Simulation summary

formula; symmetry; functional; remark; result
rhombohedral BiZnK4Sb; #160; SCAN+rVV10; -; volume of the unit cell (hexagonal axes, 21 atoms) 894.2 Å³
rhombohedral AlSrB2O6; #148; HSE06; -; "volume of the unit cell (hexagonal axes) 328.6 Å³; number of formula units Z 3"
tetragonal Lu2S; #129; LAK; -; volume of the unit cell (Z = 2) 141.8 Å³
orthorhombic Nb2Hf; #63; r2SCAN; -; volume of the unit cell (12 atoms) 232.3 Å³
monoclinic Au2PdSc8; #12; r2SCAN; -; "volume of the unit cell (22 atoms) 473.0 Å³; volume per atom 21.50 Å³"
orthorhombic Ga3P2Sb; #44; RPBE; -; volume of the unit cell (Z = 2) 296.6 Å³
monoclinic Al2Ti; #11; HISS; -; "volume of the unit cell 94.96 Å³; number of formula units Z 2; volume per atom 15.83 Å³"
triclinic MnCuO2; #2; r2SCAN; -; volume of the unit cell (Z = 1) 45.89 Å³
HfZrV2O8; C222; PBEsol; -; "volume of the unit cell 295.8 Å³; number of atoms in the cell 24; volume per atom 12.32 Å³"
cubic ordered SrMg0.5Zn0.5; #225; SevenNet-0 (machine-learned potential); -; "volume of the unit cell 534.7 Å³; number of atoms in the cell 16; volume per atom 33.42 Å³"
monoclinic InTlCl2; #11; r2SCAN+rVV10; -; "volume of the unit cell 231.4 Å³; number of formula units Z 2"
tetragonal Al2BeS4; #121; PBE; -; "volume of the unit cell 273.4 Å³; number of formula units Z 2"
orthorhombic Al6Fe; #63; OFR2; -; "volume of the unit cell 409.4 Å³; number of atoms in the cell 28"
monoclinic AlGaPAs; #8; GFN1-xTB (tight binding); -; "volume of the unit cell 177.4 Å³; number of formula units Z 2"
monoclinic C9H13Cl2NO2; #4; r2SCAN+rVV10; -; "volume of the unit cell 506.0 Å³; number of formula units Z 2"
monoclinic TlGa2B3O9; #9; r2SCAN+rVV10; -; volume of the unit cell (60 atoms) 567.6 Å³
trigonal PtPd3K2Se6; #164; r2SCAN+rVV10; -; volume of the unit cell (Z = 1) 299.6 Å³
NbRuB; Pmma; r2SCAN; -; volume of the unit cell (18 atoms) 218.9 Å³
cubic VCaCs2Cl6; #225; PBE; -; "volume of the unit cell 1163 Å³; number of atoms in the cell 40; volume per atom 29.07 Å³"
triclinic SiGeO4; #1; rigid-ion Morse (force field); doubtful; "volume of the unit cell 241.4 Å³; number of formula units Z 3"
orthorhombic CrRbKH5; #47; HISS; not the ground state; volume of the unit cell (8 atoms) 135.4 Å³
MgCd3Se4; C2/m; CHGNet 0.3.0 (machine-learned potential); -; "volume of the unit cell 375.8 Å³; number of formula units Z 2; volume per atom 23.49 Å³"
triclinic vanadyl molybdate; #2; r2SCAN+U; -; "volume of the unit cell 1790 Å³; number of atoms in the cell 112; volume per atom 15.98 Å³"
indium monoantimonide; -; MACE-MPA-0 (machine-learned potential); -; volume of the unit cell (Z = 4) 289.0 Å³